Computed values

crystal; space group; case; method; remark; result
SnGeSeTe; Cc; (010) surface, 4.2 Å film; HISS; -; theoretical minimum direct band gap 1.492 eV
Bi2 Cu2 O2 S1 Te1; P4mm; -; r2SCAN shifted to the HSE06 gap; -; "theoretical absorption onset relative to the band gap 0.56 eV; direct absorption onset at α = 10 μm⁻¹ 2.03 eV; absorption coefficient at 589 nm from direct transitions 14 per μm; ideal solar cell efficiency for a 0.5 μm thick absorber with direct absorption only 11.4 %"
Na2 P2 Rb2 Se6; C2/m; -; r2SCAN+rVV10; -; "magnitude of CQ(Na) 0.114 MHz; highest Na NQR frequency 0.060 MHz; principal EFG component Vzz at the P site 0.23 ×10²¹ V/m²; (Vxx − Vyy)/Vzz at the P site 0.20"
Al1 Ga3 Sb4; P-43m; -; DFT-HSE06; -; "theoretical Eg^dir 1.10 eV; theoretical E_gap with SO coupling 0.82 eV; theoretical spin-orbit-corrected direct band-gap energy 0.86 eV"
Mg1 P1 Zr3; Pm-3m; -; DFT-HSE06; -; incompressibility 103 GPa
In1 O6 Ru1 Sr2; P21/c; -; DFT-r2SCAN; without LO-TO splitting; highest optical phonon frequency at Γ 753 cm-1
Mn2NiAs2; P-4m2; -; DFT-r2SCAN; -; "rigidity modulus 45 GPa; Young's modulus (Y) 115 GPa"
Hf2TaRu; P4/mmm; -; HISS; -; "electronic DOS in a window of about ±0.2 eV centered on the Fermi energy 0.683 states/eV per atom; ⟨vF⟩ 5.104 10⁵ m/s"